Computed values

Calculations on CrGaS3 in Pnma with r²SCAN yield a magnetic transition temperature from mean-field theory (MFT) of 200 K, a Curie-Weiss temperature θ_CW of 154 K, a bandwidth of the spin-wave dispersion of 57 meV and a minimum magnon velocity v_min of 2.8 km s⁻¹. Calculations on RhMg4Sc5 in P4/mmm with r²SCAN yield a magnetic transition temperature from mean-field theory (MFT) of 117 K and a Curie-Weiss temperature θ_CW of 107 K. With r2SCAN+U, we obtain for VBaF5 in C2/c a magnetic transition temperature from mean-field theory (MFT) of 16 K and a Curie-Weiss temperature θ_CW of -15 K. Experimentally, VBaF5 (phase not stated) has a Curie-Weiss temperature of -45 K (magnetic susceptibility). Calculations on PdNi2F8 in C2/m with r2SCAN+U yield a magnetic transition temperature from mean-field theory (MFT) of 62 K and a Curie-Weiss temperature θ_CW of -57 K. With r²SCAN, we obtain for VTiGeC in P63mc a magnetic transition temperature from mean-field theory (MFT) of 109 K, a Curie-Weiss temperature θ_CW of 109 K and a bandwidth of the spin-wave dispersion of 148 meV. Calculations on MgV2O2(PO4)2 in P1 with r2SCAN+U yield a magnetic transition temperature from mean-field theory (MFT) of 21 K and a Curie-Weiss temperature θ_CW of 21 K. Calculations on VNbO4 in C2/m with r2SCAN+U yield a magnetic transition temperature from mean-field theory (MFT) of 39 K and a Curie-Weiss temperature θ_CW of -26 K. With r2SCAN+U+rVV10, we obtain for MoLiFr2I6 in Fm-3m a magnetic transition temperature from mean-field theory (MFT) of 9.7 K, a Curie-Weiss temperature θ_CW of -29 K and a bandwidth of the spin-wave dispersion of 3.3 meV. Calculations on Al5Fe in Pmma with r²SCAN yield a magnetic transition temperature from mean-field theory (MFT) of 217 K, a bandwidth of the spin-wave dispersion of 293 meV and a spin-wave velocity along the fastest direction of 66 km s⁻¹. With r²SCAN, we obtain for Sr2Mn2O5 in Cmmm a magnetic transition temperature from mean-field theory (MFT) of 594 K, a Curie-Weiss temperature θ_CW of -170 K and a spin-wave velocity along the fastest direction of 26 km s⁻¹. Calculations on FeMg14CaO16 in Pmmm with r²SCAN yield a magnetic transition temperature from mean-field theory (MFT) of 177 K, a Curie-Weiss temperature θ_CW of -170 K, a bandwidth of the spin-wave dispersion of 24 meV and a spin-wave velocity along the fastest direction of 15 km s⁻¹. Calculations on V4O7F5 in P1 with r2SCAN+U yield a magnetic transition temperature from mean-field theory (MFT) of 77 K, a Curie-Weiss temperature θ_CW of -72 K, a bandwidth of the spin-wave dispersion of 41 meV and a spin-wave velocity along the fastest direction of 31 km s⁻¹. With r²SCAN, we obtain for Ta9Co2S6 in P-62m (remark: The state that began with all its spins parallel has lost its moments, and lies 16 meV per spin above this order in r2SCAN, which is far less than parallel spins do in the model. So its spins don't follow the model, and none of these values can be relied on) a magnetic transition temperature from mean-field theory (MFT) of 219 K and a bandwidth of the spin-wave dispersion of 154 meV. With r²SCAN, we obtain for VPd4Ag in Pmmm a magnetic transition temperature from mean-field theory (MFT) of 522 K, a Curie-Weiss temperature θ_CW of -385 K and a bandwidth of the spin-wave dispersion of 201 meV. With r²SCAN, we obtain for V2Ir3Pt in Cmmm a magnetic transition temperature from mean-field theory (MFT) of 327 K, a Curie-Weiss temperature θ_CW of 327 K and a bandwidth of the spin-wave dispersion of 462 meV. Calculations on SnFe2Sr3O9 in P-3m1 with r²SCAN yield a magnetic transition temperature from mean-field theory (MFT) of 776 K, a Curie-Weiss temperature θ_CW of 776 K and a bandwidth of the spin-wave dispersion of 209 meV. With r²SCAN, we obtain for Ru2SrO6 in P-31m a magnetic transition temperature from mean-field theory (MFT) of 820 K, a Curie-Weiss temperature θ_CW of -894 K, a bandwidth of the spin-wave dispersion of 170 meV and a minimum magnon velocity v_min of 7.2 km s⁻¹. Calculations on Fe4V5P4 in I4/m with r²SCAN yield a magnetic transition temperature from mean-field theory (MFT) of 1370 K, a Curie-Weiss temperature θ_CW of 1310 K and a bandwidth of the spin-wave dispersion of 720 meV.